Calculated properties

Q: What does r²SCAN give for rhombohedral Eu2 Ir3 Rh1 (space group R$\bar{3}$m)?
A: The magnetization is 1.31 T and the DOS spin polarization at E$_F$ is 75 %.

Q: What does r²SCAN give for Sr2Ca17 (space group R-3m)?
A: The magnetization is 0.011 T and the DOS spin polarization at E$_F$ is -2 %.

Q: What does r²SCAN give for rhombohedral Al2 Fe5 (space group R$\bar{3}$m)?
A: The magnetization is 1.66 T and the DOS spin polarization at E$_F$ is -53 %.

Q: What does r²SCAN give for monoclinic O6 Pu1 Te2 (space group P2$_1$/c)?
A: The magnetization is 0.34 T.

Task: estimate the r²SCAN result for trigonal Ca1 Cu1 F6 Na1 (space group P$\bar{3}$1c).
Answer: magnetization 0.19 T

Q: What does r²SCAN give for cubic Fe1 Pd7 (space group Fm$\bar{3}$m)?
A: The magnetization is 0.60 T and the DOS spin polarization at E$_F$ is -76 %.

Q: What does r²SCAN give for orthorhombic Fe1 Pd5 Pt6 (space group Cmmm)?
A: The magnetization is 0.47 T and the DOS spin polarization at E$_F$ is -30 %.

Task: estimate the r²SCAN+U+rVV10 result for Cs3RbCr2Br9 (space group P-3m1).
Answer: magnetization 0.16 T

Q: What does r²SCAN give for rhombohedral O6 Sb1 Sr3 (space group R$\bar{3}$)?
A: The magnetization is 0.075 T and the DOS spin polarization at E$_F$ is -100 %.

Q: What does r²SCAN give for cubic Al1 Ir1 V2 (space group F$\bar{4}$3m)?
A: The magnetization is 0.42 T and the DOS spin polarization at E$_F$ is -94 %.

Task: estimate the r²SCAN result for rhombohedral Co7 La3 Ni2 (space group R$\bar{3}$m).
Answer: magnetization 0.12 T and DOS spin polarization at E$_F$ -33 %

Task: estimate the r²SCAN result for tetragonal Cu4 In2 Mg1 Mn1 (space group P4/mmm).
Answer: magnetization 0.39 T and DOS spin polarization at E$_F$ -7 %

Task: estimate the r²SCAN result for monoclinic Ca1 Cr1 Np1 O6 (space group C2/c).
Answer: magnetization 0.29 T

Q: What does r²SCAN+U give for Ba4LaMn3O12 (space group R-3m)?
A: The magnetization is 0.33 T and the DOS spin polarization at E$_F$ is 74 %.

Q: What does r²SCAN give for tetragonal F1 Ge6 Sr10 (space group I$\bar{4}$2m)?
A: The magnetization is 0.016 T and the DOS spin polarization at E$_F$ is -39 %.

Task: estimate the r²SCAN result for TiFeGe (space group Pnma).
Answer: magnetization 0.55 T and DOS spin polarization at E$_F$ -43 %

Task: estimate the r²SCAN+U result for monoclinic F6 Li1 Na2 V1 (space group P2$_1$/c).
Answer: magnetization 0.21 T

Q: What does r²SCAN+U give for tetragonal Mn1 O20 Ru4 Sr10 (space group I4/mmm)?
A: The magnetization is 0.018 T and the DOS spin polarization at E$_F$ is -5 %.

Task: estimate the r²SCAN result for cubic Au2 N1 O1 Ti6 (space group Fm$\bar{3}$m).
Answer: magnetization 0.24 T and DOS spin polarization at E$_F$ 27 %

Q: What does r²SCAN give for orthorhombic Eu1 Nb8 O14 (space group Pbam)?
A: The magnetization is 0.29 T and the DOS spin polarization at E$_F$ is 64 %.

Q: What does r²SCAN+U give for Cs3CeAc2O6 (space group C2/m)?
A: The magnetization is 0.044 T.

Task: estimate the r²SCAN result for hexagonal Ag1 Ga3 Ti5 (space group P6$_3$/mcm).
Answer: magnetization 0.11 T and DOS spin polarization at E$_F$ -16 %

Task: estimate the r²SCAN result for cubic K4 O12 Pu3 Sc1 (space group Im$\bar{3}$m).
Answer: magnetization 0.28 T

Task: estimate the r²SCAN result for monoclinic Pt2 S1 Sc6 (space group P2$_1$/c).
Answer: magnetization 0.032 T and DOS spin polarization at E$_F$ -3 %